First-principles data

MACE-MPA-0 (machine-learned potential) run on tetragonal CsNaTlPO₄ in I4̄, #82 finished: volume of the unit cell (16 atoms) = 292.9 Å³
PBEsol run on W2Ni in I4/mmm finished: volume of the unit cell = 84.78 Å³, number of atoms in the cell = 6, volume per atom = 14.13 Å³